DFT results

K₂Mn₃V₂O₈(CO₃) in P6₃/m, No. 176
functional: r2SCAN+U
isochoric specific heat at 298 K: 0.661 J/(g K)

Pt₂O₃F₂ in P-1, No. 2
functional: r²SCAN
resistivity times mean free path along worst axis: 112 ×10⁻¹⁶ Ω m²
spin polarisation of current: -25 %

Sr5(PO4)3F in P63/m
functional: r²SCAN
electrons per atom (filled shells, P 3p): 1.0
band centre from the valence band top (filled shells, P 3p): -4.48 eV
electrons per atom (filled shells, O 2p): 5.1
band centre from the valence band top (filled shells, O 2p): -2.16 eV
electrons per atom (filled shells, F 2p): 5.8
band centre from the valence band top (filled shells, F 2p): -2.56 eV

La₆Ge₂TeSe₃ in C2/m, No. 12
functional: r2SCAN+rVV10
field gradient Vzz (Ge): -0.75 ×10²¹ V/m²
field gradient's asymmetry (Ge): 0.92
quadrupole coupling size (Ge): 3.57 MHz
highest NQR line (Ge): 0.553 MHz
field gradient Vzz (Te): -2.45 ×10²¹ V/m²
field gradient's asymmetry (Te): 0.98

ScHfWO₆ in P4₂nm, No. 102
functional: r2SCAN+U
formation energy: -3.21 eV/atom

monoclinic HfO2 in P21/c, C on O's site next to Sr on Hf's site
functional: PBE0
remark: C_O–Sr_Hf(+4) may not be converged
transition level above valence band (+4/+2): 2.78 eV

Ti2Mn3Co in R-3m
functional: r²SCAN
states at the Fermi level: 0.72 per eV per atom

ScHf₃Pt₄ in Pm, No. 6
functional: r²SCAN
colour CIELAB (L*): 75
colour CIELAB (a*): -2
colour CIELAB (b*): 2
colour CIELAB (C*): 3

Cs2S3 in Cmc21
functional: r2SCAN+rVV10 shifted to the HSE06 gap
refractive index at long wavelengths: 1.98
electronic permittivity: 3.90
refractive index at 589 nm: 2.07
birefringence at long wavelengths: 0.263
birefringence at 589 nm: 0.314
onset of direct absorption at 1 per μm: 2.63 eV

ErCu₆Al₆ in Immm, No. 71
functional: r²SCAN
bulk modulus: 126 GPa

Pd3Cu7 in C2/m
functional: r²SCAN
interband ε2 (0.5 eV): 55
interband ε2 (0.75 eV): 28
interband ε2 (1 eV): 21
interband ε2 (1.25 eV): 24
interband ε2 (1.5 eV): 24
interband ε2 (2 eV): 15

TaCoZn₂ in P4mm, No. 99
functional: r²SCAN
reflectance (450 nm): 44 %
reflectance (550 nm): 51 %
reflectance (633 nm): 53 %
reflectance (650 nm): 53 %

Na2PbI4 in Cmmm, I vacancy, site 4g at 0.24 0 0
functional: r2SCAN+rVV10 with HSE06 band edges
remark: further charges may be stable
emission width at 300 K (hole capture at charge 0): 0.52 eV

Ba3V2O8 in R-3m, W on V's site
functional: HSE
transition level above valence band (+1/0): 4.40 eV
transition level below conduction band (+1/0): 0.98 eV
transition level above valence band (0/-1): 5.27 eV
transition level below conduction band (0/-1): 0.11 eV

Sr₅Mg₂In in Pbam, No. 55
functional: r²SCAN
mean Bader charge (Sr): 1.10 e
mean Bader charge (Mg): -1.58 e
mean Bader charge (In): -2.32 e

Zr2Si2TeSe in P4mm
functional: PET-MAD-S 1.6 (machine-learned potential)
elastic constant C44: 40.53 GPa
Poisson's ratio (Hill average): 0.163
longitudinal speed of sound in a polycrystal: 4.200 km/s
transverse speed of sound in a polycrystal: 2.665 km/s
elastic Debye temperature: 315.3 K

Ba₂CeMg₂Bi₄ in C2/m, No. 12
functional: r2SCAN+rVV10
formation energy: -0.93 eV/atom

La₂CuP₂O in C2/m, No. 12
functional: HSE
calculated band gap: 0.31 eV

Ag₂AuIn in I4/mmm, No. 139
functional: r²SCAN
electrons per atom (filled shells, In 5p): 2.5
band centre from the Fermi level (filled shells, In 5p): -3.69 eV

La₃Rh₉B₂As in P-3m1, No. 164
functional: r²SCAN
states at the Fermi level per eV per atom of its element (La 5d): 0.047
states at the Fermi level per eV per atom of its element (La 4f): 0.007
states at the Fermi level per eV per atom of its element (Rh 4d): 0.61
states at the Fermi level per eV per atom of its element (B 2p): 0.022
states at the Fermi level per eV per atom of its element (As 4s): 0.002
states at the Fermi level per eV per atom of its element (As 4p): 0.027

Ta₃Nb₃Co₄Cu₂ in I4/mmm, No. 139
functional: BEEF-vdW
density of states within about 0.4 eV of the Fermi level: 1.041 states/eV per atom

MnCu4Au in Pmmm
functional: r²SCAN
states at Fermi level with spin-orbit coupling: 0.33 per eV per atom

CaCeCu₂Si₂ in P-3m1, No. 164
functional: HSE
calculated band gap: 0.00 eV

Y₆Rh₂Te₃S in C2/m, No. 12
functional: r2SCAN+rVV10
resistivity times mean free path along worst axis: 35.5 ×10⁻¹⁶ Ω m²

Hf₂MoCu in P4/mmm, No. 123, on the lattice of Hf2MoPt
functional: r²SCAN
density of states within about 0.2 eV of the Fermi level: 0.866 states/eV per atom
mean Fermi velocity: 4.121 10⁵ m/s
Drude plasma energy (mean over directions): 5.125 eV
Drude plasma energy (in the basal plane): 5.160 eV
Drude plasma energy (along c): 5.054 eV
resistivity times mean free path, ρλ (mean over directions): 8.831 10⁻¹⁶ Ω m²

Al₂NP in P-4m2, No. 115
functional: LDA
calculated band gap: 1.24 eV

NaEuGdH6 in P3
functional: HSE
calculated band gap: 1.71 eV

La5Ga2Te in I4/mcm
functional: r²SCAN
magnetic moment: 0.16 μB/atom

SrB₂S₄ in R-3, No. 148
functional: HSE
calculated least direct gap: 3.94 eV
calculated band gap with spin-orbit coupling: 3.94 eV

CaCu₃S₃ in R-3, No. 148
functional: HSE
calculated band gap: 0.00 eV

MnInAl in P4₂/mmc, No. 131
functional: r²SCAN
remark: not the ground state; doubtful
lowest optical phonon at the zone centre (negative if imaginary): 48.18 cm⁻¹

Ta2Nb5W in I4/mmm
functional: r²SCAN
calculated band gap: 0.00 eV